Crystal & Space group & System & Functional & Remark & Electron effective mass [m_e] \\
\hline
ADP (NH6PO4) & I-42d & - & r²SCAN & - & 0.52 \\
YLaO3 & P-6m2 & +1.6% biaxial strain in the (0001) plane & r²SCAN & - & 0.56 \\
ZrO2 & Pnma & - & r²SCAN & - & 1.30 \\
CdTeAt & C2/m & - & r2SCAN+rVV10 & - & 0.22 \\
MnBr2Cl2 & C2/c & - & r2SCAN+U+rVV10 & - & 0.58 \\
K3TbDy2O6 & C2/m & - & r²SCAN & - & 0.67 \\
Mn2SrO4 & Pmmn & - & r2SCAN+U & - & 2.90 \\
RhRbS2 & R3m & - & HSE & - & 0.42 \\
IrP2 & P21/c & - & r²SCAN & - & 0.88 \\
C16H11IO & P1 & - & rVV10 & doubtful & 5.52 \\
W2AgYO8 & C2/m & - & r²SCAN & - & 2.60 \\
double perovskite TaAlSr2O6 & Fm-3m & - & mBJ & - & 1.02 \\
ordered CdAlSi0.5Ge0.5N3 & P1 & - & r²SCAN & - & 0.29 \\
HoRb3Sb2Te6 & C2/m & - & r2SCAN+rVV10 & - & 0.46 \\
Rb2Be3Se4 & Ibam & - & r²SCAN & - & 0.47 \\
Cd5ZnS2Te4 & P3m1 & - & r²SCAN & - & 0.11 \\